Computed values

Formula & Space group & Functional & Site moments (Cu) [μB] \\
\hline
Ni$_{8}$Cu & I4/mmm & r²SCAN & 0.04 \\